Calculated properties

Mn3TeCl4 (space group R-3m, rhombohedral) by r2SCAN+U+rVV10 => conventional cell volume (hexagonal axes, Z = 3) 566.9 Å³, volume per atom 23.62 Å³
Ni4AuCuSn2 (space group R-3m) by PBEsol => cell volume V (hexagonal axes, 24 atoms) 325.1 Å³
NaAgO (space group P42/mmc) by SevenNet-l3i5 (machine-learned potential) => unit cell volume (6 atoms) 93.74 Å³
HfV3O8 (space group Pm) by SevenNet-l3i5 (machine-learned potential) => unit cell volume (Z = 1) 213.1 Å³
ZrSn2Te6 (space group P-31c) by r2SCAN+D3(BJ) => cell volume 575.6 Å³, number of formula units Z 2
Rb2LiAlF6 (space group R-3m) by PBE => unit-cell volume (hexagonal axes, 60 atoms) 861.6 Å³
ditellurium bromide (space group Cm, monoclinic) by r2SCAN+rVV10 => volume of the unit cell (Z = 4) 406.4 Å³, volume per atom 33.87 Å³
D022 tantalum trialuminide by r²SCAN => cell volume V 125.1 Å³, number of atoms in the cell 8